DFT results

Calculations on Fe3Co2NiSi2 in P42/mcm with r2SCAN+DMFT at 600 K with a fixed double counting, paramagnetic, with an assumed rate for phonons yield a dc resistivity ρ at T = 600 K (DMFT) of 160 μΩ cm and a DFT+DMFT thermopower S(600 K) of -25 μV K⁻¹.